Calculated properties

With DFT-PBEsol, we obtain for Ga6SbAs5 (space group No. 157) a unit cell volume of 286.3 Å³ and a number of atoms in the cell of 12.
Calculations on CdPtSr (space group No. 62) with DFT-PBE yield a unit cell volume of 298.7 Å³ and a number of formula units Z of 4.